Computed values

| Crystal | Symmetry | Theory | Cell volume V [Å³] | Number of formula units Z | Volume per atom [Å³] |
|---|---|---|---|---|---|
| orthorhombic TiHf$_2$Si$_6$ | C222, No. 21 | GGA-PBE | 279.8 | 2 | 15.54 |